Au₃InAl (P2₁/m) by r²SCAN -> E_f -0.27 eV/atom
MgV2O2F6 (P1) by r2SCAN+U -> energy above the convex hull 73 meV atom⁻¹, volumetric mass density 3.04 g/cc
Cs₃PO₄ (Pnma) by r²SCAN -> E_f -2.35 eV/atom; vs expt.: formation enthalpy = -1909 kJ/mol (298 K)
UI₃Cl (C2/m) by r2SCAN+rVV10 -> average QTAIM charge of U 2.07 e, average QTAIM charge of I -0.50 e, average QTAIM charge of Cl -0.57 e
α-NaOH by r2SCAN+rVV10 -> average atomic basin volume of sodium from Bader analysis 8.5 Å^3, average atomic basin volume of oxygen from Bader analysis 19.2 Å^3, average atomic basin volume of hydrogen from Bader analysis 2.9 Å^3
Mn2GaAl (Pmmm) by r²SCAN -> elastic modulus c11 212 GPa, elastic modulus c12 73.5 GPa, elastic modulus c13 34.0 GPa, elastic modulus c22 132 GPa, elastic modulus c23 73.8 GPa, elastic modulus c33 213 GPa
cubic NbN(100)/LaSn₃(100) stack by r2SCAN+rVV10 -> W_sep 1.34 J m-2, smallest cross-interface atomic separation 2.60 Å, contact potential difference V_CPD -0.144 eV
AlIr₂O₆ (P4₂/mnm) by r²SCAN -> volume 10.0 Å3/atom
Al4C2SeS (I-4), electrons by r2SCAN + spin-orbit coupling -> largest ratio of power factor to scattering time at 300 K 3.1 ×10¹⁰ W/(m K² s), largest ratio of power factor to scattering time at 600 K 11 ×10¹⁰ W/(m K² s), largest ratio of power factor to scattering time at 900 K 23 ×10¹⁰ W/(m K² s)
Sr₂RhSbO₆ (P2₁/c), substitutional N on the O site, site 4e at 0.32 0.01 0.26 by HSE -> ε(0/-) − Ev 1.56 eV, Ec − ε(0/-) 0.47 eV
CaScLi₂Ga₂ (P3̄m1), +4.5% biaxial strain in the (0001) plane by r²SCAN -> frequency of the lowest Γ-point optical mode (negative values denote imaginary frequencies) 67.57 1/cm
BaScBS4 (P21/m) by r²SCAN -> principal component of the electric field gradient at the barium site 7.77 ×10²¹ V/m², ηQ(Ba) 0.52, magnitude of the Ba quadrupole coupling constant 44.3 MHz, highest nuclear quadrupole resonance frequency of barium 23.1 MHz, principal component of the electric field gradient at the scandium site -3.32 ×10²¹ V/m², ηQ(Sc) 0.82